1. SrGeSe2 (P21/c): r²SCAN+rVV10 unit-cell volume (16 atoms) 439.4 Å³
2. hexagonal Eu2BeZnSi2 (P-6m2): r²SCAN unit-cell volume (6 atoms) 125.6 Å³
3. monoclinic PtNi7Ge7Si (Cm): GGA-PBEsol unit cell volume (32 atoms) 427.4 Å³, volume per atom 13.36 Å³
4. ScPt6Ga (P4/mmm): SCAN+rVV10 unit-cell volume (Z = 1) 118.0 Å³
5. monoclinic Ga8Al2AsPSb8 (Cm): r²SCAN unit cell volume 1101 Å³, number of formula units Z 2
6. YAlO3 (R-3c): GGA-PBEsol unit cell volume (hexagonal axes, 30 atoms) 301.4 Å³
7. KPb2Cl5 (P21/c): PBE+D3 (remark: it relaxed far from the starting structure) unit cell volume (32 atoms) 875.5 Å³
8. tetragonal WSi2 (P4/mmm): r²SCAN unit cell volume (Z = 1) 47.49 Å³, volume per atom 15.83 Å³
9. tetragonal Sr2In2O5 (P4/mmm): GGA-PBEsol cell volume 135.1 Å³, number of formula units Z 1
10. cubic La4Ga3 (I-43d): r²SCAN volume of the conventional unit cell (28 atoms) 828.0 Å³
11. monoclinic CsThS2F (P21/m): SOGGA unit-cell volume 304.7 Å³, number of formula units Z 2
12. tetragonal In2SbP (I-42d): HSE volume of the conventional unit cell 479.4 Å³, number of formula units Z 4
13. FeNi2S4 (C2/m): GGA-PBEsol volume of the unit cell 185.9 Å³, number of atoms in the cell 14
14. grumiplucite (HgBi2S4): HSE cell volume (Z = 4) 743.4 Å³
15. rhombohedral Cs2RbAu3As2 (R-3m): r²SCAN+rVV10 volume of the unit cell (hexagonal axes, 24 atoms) 764.2 Å³
16. orthorhombic RbKAlF5 (Pmmm): SevenNet-0 (machine-learned potential) unit cell volume (Z = 1) 143.9 Å³
17. C12H14N4O6Zn (P-1): r²SCAN+rVV10 cell volume (37 atoms) 340.0 Å³
18. monoclinic KrF3 (P21/c): PET-MAD-S 1.6+D3(BJ) (machine-learned potential) (remark: doubtful: it relaxed to a cell whose proportions differ from the given one's by over 8%) unit-cell volume 274.6 Å³, number of formula units Z 4
19. rhombohedral VN (R3m): r²SCAN cell volume V (hexagonal axes) 308.5 Å³, number of atoms in the cell 36
20. Zn7Pt(O2)8 (R-3): r²SCAN conventional cell volume (hexagonal axes) 714.2 Å³, number of formula units Z 3
21. trigonal NiCo4Pd (P3m1): EAM (force field) unit cell volume 71.09 Å³, number of atoms in the cell 6
22. Rh3Zn2Ge (Cmmm): r²SCAN cell volume 321.1 Å³, number of atoms in the cell 24
23. Cu3PTe4 (P-43m): PET-OMat-S (machine-learned potential) cell volume 209.6 Å³, number of formula units Z 1, volume per atom 26.20 Å³
24. TiMn2Ga (Fm-3m): SevenNet-0 (machine-learned potential) cell volume V (Z = 4) 211.3 Å³